Calculated properties

With r²SCAN, we obtain for Bi1 Mg2 N1 (R-3m) a wavelength at the reflectance minimum of 550 nm and a reflectivity at the dip of 23 %. Calculations on Cl6 Cs2 Nb1 (Fm-3m) with HSE06 yield a size of the largest magnetic moment inside any niobium atomic sphere of 0.64 Bohr magnetons. Calculations on an Ac monovacancy in Ac1 O6 Tm1 W1 (P312) (under the most favorable growth conditions for the defect) with r²SCAN with HSE06 band edges yield a formation energy for EF in the middle of the band gap of 3.06 eV. With optB88-vdW, we obtain for ordered HgS0.25Se0.25Te0.5 (Amm2) a cell volume per atom of 32.5 A^3/atom. With r²SCAN, we obtain for AcBO3 (Pnma) a cell volume per atom of 13.5 A^3/atom. With r²SCAN, we obtain for Ag2 Ca1 F8 Rh1 (P2/m) a mean Bader basin volume V_Bader of Ag of 17.5 Å³, a mean Bader basin volume V_Bader of Ca of 12.2 Å³, a mean Bader basin volume V_Bader of Rh of 11.7 Å³ and a mean Bader basin volume V_Bader of F of 13.5 Å³. Calculations on As2 Se2 Te1 (R-3m) with HSE06 with spin–orbit coupling yield a Seebeck coefficient at zero doping and 300 K with 1/τ(E) ∝ DOS(E) of -828 μV K⁻¹, a Seebeck coefficient at zero doping and 600 K with 1/τ(E) ∝ DOS(E) of -426 μV K⁻¹ and a Seebeck coefficient at zero doping and 900 K with 1/τ(E) ∝ DOS(E) of -284 μV K⁻¹. Calculations on a Zn antisite on the Ag site in Ag1 P1 S4 Zn1 (Pna21) with r²SCAN with HSE06 band edges (remark: further charges may be stable) yield a (+1/-1) transition level above the valence band of 2.43 eV, a (+1/-1) transition level below the conduction band of 0.96 eV, a (-1/-3) transition level above the valence band of 3.19 eV and a (-1/-3) transition level below the conduction band of 0.20 eV. With r²SCAN, we obtain for MgAl2TeS6 (C2/c) (at 600 K) an a-axis phonon thermal conductivity κph of 1.5 W/m·K, a lattice thermal conductivity along the b axis of 1.4 W/m·K and a lattice thermal conductivity along the c axis of 1.8 W/m·K. Calculations on C17H16O2S (P-1) with r²SCAN+rVV10 yield a main component Vzz of the EFG tensor at S of -1.23 ×10²¹ V/m², a sulfur electric field gradient (EFG) asymmetry parameter of 0.14, an absolute value of the nuclear quadrupole coupling constant of sulfur of 2.06 MHz and a position of the highest-frequency peak in the sulfur NQR spectrum of 1.04 MHz. Calculations on Ti (P6/mmm) (300 K) with r²SCAN yield a phonon frequency at which cumulative κ_lat reaches 50% of the total of 170 cm^-1 and a phonon frequency at which cumulative κ_lat reaches 90% of the total of 230 cm^-1. With HSE06, we obtain for substitutional C on the Si site adjacent to substitutional F on the O site in alpha-quartz SiO2 (P3221) (remark: the host may rearrange around F_O(0)) an Eb for (C(Si)–F(O)) (q = 0) from C(Si) (q = 0) + F(O) (q = 0) (energy released on pairing) of 2.47 eV. Calculations on Al2 Ba1 Ge1 S6 (P1) (300 K) with r²SCAN yield a median mean free path (MFP) of heat-conducting phonons of 11 nm, a median vg (heat carriers) of 1.9 km/s and a median phonon scattering time for heat-carrying modes of 5.2 ps. With PET-OMAD-S+D3(BJ) (machine-learned potential), we obtain for Ba1 Ca3 Mg1 Te5 (Cm) a B0 of 42 GPa. Calculations on Fe1 Hf4 Ir3 (I4/mmm) with SevenNet-0 (machine-learned potential) yield an elastic stiffness coefficient c11 of 181.5 GPa, an elastic stiffness coefficient c12 of 131.4 GPa, an elastic stiffness coefficient c13 of 172.6 GPa, an elastic stiffness coefficient c33 of 180.1 GPa and an elastic stiffness coefficient c44 of 15.98 GPa. Calculations on Ca2Sb2O7 (Fd-3m) with HSE06 with spin–orbit coupling yield a thermopower S (undoped, T = 900 K) of -697 μV K⁻¹. With HSE06 with spin-orbit coupling where it matters, averaged at 300 K, over all directions, we obtain for CdIn2GeN4 (I-42m) a ⟨mh*⟩ (HSE06) of 0.82 mₑ. Calculations on B6 Mg1 Ta2 (P6/mmm) with PBEsol yield a cell volume per atom of 9.0 A^3/atom. Calculations on As2 In1 K2 Na1 (Ibam) with HSE06 with spin–orbit coupling yield an intrinsic Seebeck coefficient along the a axis at 900 K of -569 μV K⁻¹, a thermoelectric power of the undoped crystal parallel to the b axis at 900 K of -796 μV K⁻¹ and an intrinsic Seebeck coefficient along the c axis at 900 K of -621 μV K⁻¹. With r²SCAN+rVV10, we obtain for ML HfS2 in contact with Pt (100) (remark: the sheet didn't stay whole) an unrelaxed work of separation W_sep of 1.86 J m⁻², a vertical distance between the monolayer and the surface of 2.12 Å, a contact work function of 5.82 eV and a vacuum level with the sheet relative to that without it of -0.565 eV. With r²SCAN, we obtain for perovskite-type LaRh3B a formation energy from the elements of -0.73 eV per atom. With r²SCAN+rVV10, we obtain for As2 Bi3 Te1 Y6 (C2/m) a DOS at EF of 0.20 per eV per atom. With HSE06, we obtain for B2 Cu2 K1 La1 Se6 (P-3) a formation energy from the elements of -0.78 eV per atom. Calculations on Ge3 O12 Sr3 Y2 (Ia-3d) with r²SCAN yield a single-crystal elastic constant C11 of 213 GPa, a single-crystal elastic constant C12 of 63.6 GPa and a single-crystal elastic constant C44 of 46.8 GPa. With r²SCAN+rVV10 with HSE06 band edges, we obtain for Ag(111) on ZnO(11−20) (wurtzite structure) a Schottky barrier to the conduction band of 0.356 eV. In the lab, Ag on ZnO shows a Schottky barrier for electrons of 0.89 eV ((11-20) face, as-grown surface, ideality factor 1.33, I-V). Calculations on Ir3O7 (C2/c) with r²SCAN yield a formation energy from the elements of -0.81 eV per atom. Calculations on F-43m AlSb(110) on P3221 SiO2(01-11) with r²SCAN+rVV10 with HSE06 band edges yield a valence band step from SiO2 to AlSb of 3.94 eV and a conduction band step from SiO2 to AlSb of -2.37 eV. Calculations on Pb1 Te1 (Cmcm) with r²SCAN shifted to the HSE06 gap with spin–orbit coupling yield a refractive index in the long-wavelength limit of 5.03, a high-frequency relative permittivity of 25.3, a refractive index at a wavelength of 589 nm of 4.65, a long-wavelength birefringence of 1.529, a birefringence at 589 nm of 0.436 and a direct-transition absorption onset at α = 1 × 10⁴ cm⁻¹ of 0.72 eV. Experiment gives Pb1 Te1 (Fm-3m) an electronic permittivity of 34.2 (5.6e+16 carriers per cm³, 300 K, p-type). Experiment gives Pb1 Te1 (rock salt, Fm-3m) a refractive index of 5.7 (300 K). With r²SCAN+rVV10, we obtain for Cl8 Li2 Na1 Sb1 (P-1) an absolute value of the nuclear quadrupole coupling constant of lithium of 0.111 MHz, a position of the highest-frequency peak in the lithium NQR spectrum of 0.059 MHz, a main component Vzz of the EFG tensor at Sb of -4.36 ×10²¹ V/m², an antimony electric field gradient (EFG) asymmetry parameter of 0.96, an absolute value of the nuclear quadrupole coupling constant of antimony of 57.2 MHz and a position of the highest-frequency peak in the antimony NQR spectrum of 15.2 MHz. With r²SCAN, we obtain for ordered EuZnGe0.5Si0.5 (P-6m2) a formation energy from the elements of -0.62 eV per atom. With r²SCAN+rVV10, we obtain for C11H8Cl2N2OS (P-1) an effective mass of electrons at an angle of 10° to [1−10] of 3.8 mₑ, a me* (5° from [001]) of 11 mₑ and an effective mass of electrons at an angle of 13° to [110] of 19 mₑ. With r²SCAN+U+rVV10, we obtain for Cl4 Cr1 Rb2 (Cmce) an energy above the convex hull of 0.0 meV/atom and a theoretical density of 3.02 g/cm³. Experiment gives Cl4 Cr1 Rb2 (phase not stated) a density of 2.91 g/cm³.